[HSEsol] hexagonal Sn2PtTi6 (P-62m): unit-cell volume (Z = 1) = 156.6 Å³
[r2SCAN+rVV10] monoclinic Ta2PtTe2Se4 (C2/m): unit-cell volume (Z = 2) = 429.8 Å³
[HSE06] cubic Pd3CaB (Pm-3m): unit-cell volume = 78.14 Å³, number of formula units Z = 1
[r2SCAN] rhombohedral Co2O3H3Br (R-3m): unit-cell volume (hexagonal axes) = 611.3 Å³, number of atoms in the cell = 54
[r2SCAN] trigonal PuNaCsF6 (P-31c): unit-cell volume = 399.6 Å³, number of atoms in the cell = 18, volume per atom = 22.20 Å³
[r2SCAN] orthorhombic NbW4Ta3 (Pmm2): unit-cell volume = 137.4 Å³, number of formula units Z = 1, volume per atom = 17.18 Å³
[PET-OMat-S (machine-learned potential)] Sr2TiMnO6 (P4/mmm) (remark: not the ground state): unit-cell volume = 119.6 Å³, number of atoms in the cell = 10, volume per atom = 11.96 Å³
[r2SCAN+rVV10] trigonal Mo2Se3S (P3m1): unit-cell volume = 119.8 Å³, number of formula units Z = 1, volume per atom = 19.96 Å³